rhombohedral TaS2 in R-3m, no. 166 by vdW-DF2 -> unit cell volume (hexagonal axes) 198.5 Å³, number of formula units Z 3
MnP-type ZrTe by r2SCAN -> unit cell volume 198.2 Å³, number of formula units Z 4
orthorhombic BaPd in Cmcm, no. 63 by PBEsol -> unit cell volume 230.9 Å³, number of atoms in the cell 8
hexagonal RuRh in P-6m2, no. 187 by MACE-MPA-0 (machine-learned potential) -> unit cell volume (2 atoms) 27.84 Å³, volume per atom 13.92 Å³
orthorhombic Ta4TiAl3 in Fmmm, no. 69 by r2SCAN -> unit cell volume (32 atoms) 540.7 Å³, volume per atom 16.90 Å³
CaAu2Sn2 in I4/mmm by OFR2 -> unit cell volume 240.9 Å³, number of formula units Z 2
orthorhombic AlTaO4 in Cmmm, no. 65 by LDA -> unit cell volume 121.7 Å³, number of atoms in the cell 12
tetragonal SrCaHf2N4 in P4mm, no. 99 by PET-OMAD-S (machine-learned potential) -> unit cell volume 127.1 Å³, number of formula units Z 1